With PET-OMat-S (machine-learned potential), we obtain for RbTcF6 [Fm-3m] a minimum optical phonon frequency ω<sub>min</sub> at the Γ point (imaginary modes negative) of 47.07 1/cm.
Calculations on InGa<sub>2</sub>N<sub>2</sub>As [P3m1] (biaxially strained by +3.6% in the (10-10) plane) with DFT-r2SCAN yield a minimum optical phonon frequency ω<sub>min</sub> at the Γ point (imaginary modes negative) of 63.42 1/cm.
Calculations on LaCu2SnGe [I4mm] with DFT-PBEsol yield a minimum optical phonon frequency ω<sub>min</sub> at the Γ point (imaginary modes negative) of -25.06 1/cm.
Calculations on NbAu<sub>4</sub> [I4/m] (under uniaxial strain of -2.4% in the [001] direction, other dimensions fixed) with DFT-r2SCAN yield a minimum optical phonon frequency ω<sub>min</sub> at the Γ point (imaginary modes negative) of 81.70 1/cm.